Co3Fe4AlO12 (R3c, no. 161) by r2SCAN+U -> crystal density 5.51 g/cm3, decomposition energy (negative if stable) 57 meV/atom
HfTiSe2S4 (Pm, no. 6) by r2SCAN+D4 -> electron density-of-states effective mass 0.81 m₀, minimum energy separation to the next conduction band for states near the CBM 0.33 eV, minimum directional electron effective mass 0.10 m₀, largest principal value of the conduction-band effective mass tensor 5.20 m₀, interband spacing to the next-higher band at the electron band edge 0.47 eV, m*_DOS,h 2.71 m₀
LuTaN2 (R3m, no. 160) by r²SCAN -> magnetic moment per atom 0.00 μB per atom
CsCl-type YZn by PBEsol -> B_0 66 GPa [measured: bulk modulus 62 GPa]